Calculated properties

Q: What does GGA-PBEsol give for rhombohedral YLuPCl in R3m?
A: The unit cell volume (hexagonal axes) is 254.0 Å³ and the number of atoms in the cell is 12.

Q: What does HSE give for wurtzite BeTe in P63mc?
A: The cell volume V (Z = 2) is 89.18 Å³.

Q: What does rev-vdW-DF2 give for rhombohedral ordered In0.25Ga0.75S in R3m?
A: The unit-cell volume (hexagonal axes) is 551.7 Å³, the number of atoms in the cell is 24 and the volume per atom is 22.99 Å³.

Q: What does GGA-PBEsol give for orthorhombic intermetallic Nb4Mn3Fe in Pmmm?
A: The conventional cell volume is 110.7 Å³ and the number of atoms in the cell is 8.

Task: estimate the HSE result for Ta2V2AlSn in C2/m.
Answer: conventional cell volume (Z = 2) 194.9 Å³

Q: What does r²SCAN+rVV10 give for trigonal CrSeCl in P-3m1?
A: The unit cell volume is 127.4 Å³ and the number of atoms in the cell is 6.

Q: What does PET-MAD-S 1.6 (machine-learned potential) give for rhombohedral Al3In4N2As5 in R3m?
A: The volume of the unit cell (hexagonal axes) is 926.6 Å³ and the number of formula units Z is 3.

Q: What does mBEEF give for BaMgSn2Te4 in P2/m?
A: The unit cell volume is 271.8 Å³ and the number of atoms in the cell is 8.

Q: What does r²SCAN give for pyrite-type SiN2?
A: The cell volume V (12 atoms) is 87.58 Å³.

Q: What does r²SCAN give for LiSrP in P4/nmm?
A: The unit cell volume (6 atoms) is 130.4 Å³.

Task: estimate the HSE result for MgCd2Zn3Te6 in P3m1.
Answer: unit cell volume 381.9 Å³, number of atoms in the cell 12 and volume per atom 31.82 Å³

Q: What does SevenNet-l3i5 (machine-learned potential) give for orthorhombic intermetallic Y2ZnGa in Immm?
A: The volume of the conventional unit cell (8 atoms) is 183.7 Å³ and the volume per atom is 22.97 Å³.

Task: estimate the r²SCAN result for orthorhombic GaRu7Si5P in P212121.
Answer: unit cell volume (56 atoms) 739.8 Å³ and volume per atom 13.21 Å³

Q: What does SevenNet-l3i5 (machine-learned potential) give for tetragonal CdTl2GeS4 in I-42m?
A: The cell volume is 421.3 Å³ and the number of formula units Z is 2.

Q: What does GGA-PBEsol give for NbNi in P-6m2?
A: The unit cell volume (2 atoms) is 28.17 Å³.

Task: estimate the PET-OMat-S (machine-learned potential) result for hexagonal intermetallic BaSr2Ag6 in P6/mmm.
Answer: unit-cell volume 256.9 Å³ and number of atoms in the cell 9

Q: What does PET-MAD-S 1.6 (machine-learned potential) give for TaWC2 in R-3m?
A: The cell volume V (hexagonal axes) is 128.4 Å³ and the number of atoms in the cell is 12.

Task: estimate the N12 result for orthorhombic thallium mercury selenide Tl2HgSe2 in Pbam.
Answer: volume of the unit cell (10 atoms) 321.6 Å³ and volume per atom 32.16 Å³

Q: What does HSEsol give for triclinic Sn16Cd8Mg8P31N in P1?
A: The cell volume V is 1548 Å³ and the number of formula units Z is 1.

Task: estimate the r²SCAN result for orthorhombic CuSbOSe in Aem2.
Answer: unit cell volume 287.2 Å³ and number of formula units Z 4

Q: What does CHGNet 0.3.0 (machine-learned potential) give for spinel V2MgO4 (remark: not the ground state)?
A: The unit cell volume (56 atoms) is 631.2 Å³.

Task: estimate the r²SCAN result for orthorhombic Zr7U2C5N4 in Immm.
Answer: unit-cell volume 473.0 Å³ and number of formula units Z 2

Q: What does r²SCAN give for cubic CmPd3 in Pm-3m?
A: The volume of the conventional unit cell is 70.92 Å³ and the number of atoms in the cell is 4.

Task: estimate the CHGNet 0.3.0 (machine-learned potential) result for SiGe in I-4m2.
Answer: unit-cell volume 68.96 Å³, number of atoms in the cell 4 and volume per atom 17.24 Å³

Q: What does r²SCAN+rVV10 give for GaP3N6 in Pna21?
A: The unit cell volume (40 atoms) is 440.0 Å³.

Task: estimate the GGA-PBEsol result for W in Im-3m.
Answer: unit cell volume (2 atoms) 31.45 Å³ and volume per atom 15.72 Å³

Q: What does GGA-PBE give for Nb3Zr2N5 in R-3m?
A: The cell volume V (hexagonal axes, Z = 3) is 338.6 Å³.

Task: estimate the HSE result for hexagonal intermetallic Hf6NiGa2 in P-62m.
Answer: volume of the unit cell 174.8 Å³ and number of atoms in the cell 9

Q: What does r²SCAN give for AlB2-type Ga2Ca in P6/mmm?
A: The unit cell volume is 68.46 Å³, the number of formula units Z is 1 and the volume per atom is 22.82 Å³.

Task: estimate the BEEF-vdW result for tetragonal strontium gold germanide SrAuGe3 in I4mm.
Answer: cell volume V 230.3 Å³, number of formula units Z 2 and volume per atom 23.03 Å³

Q: What does r²SCAN give for KPa2ScP4 in R-3m?
A: The conventional cell volume (hexagonal axes) is 1147 Å³ and the number of atoms in the cell is 48.

Task: estimate the r²SCAN+rVV10 result for trigonal intermetallic Ba3Sr2Au4Zn2 in P-3m1.
Answer: unit-cell volume (Z = 1) 358.0 Å³